Calculated properties

AlNbC$_2$ (P$\bar{6}$m2) was studied in DFT (PBEsol), where its density of states within about 0.2 eV of the Fermi level equals 0.119 states/eV per atom, its shear modulus (Hill average) equals 136.0 GPa, its Young's modulus (Hill average) equals 340.8 GPa, its elastic constant C11 equals 473.4 GPa, its elastic constant C12 equals 101.6 GPa and its elastic constant C13 equals 106.6 GPa.